Compound, Symmetry, Method, Result
SrPdSb, P-6m2, "phonons alone in r2SCAN, at 300 K", mean free path of electrons at 300 K in r2SCAN 7.8 nm
Al2TeSe, P-3m1, HSE06+D3, computed least direct gap 2.05 eV; density 4.04 g/cm³; energy above competing phases 66 meV/atom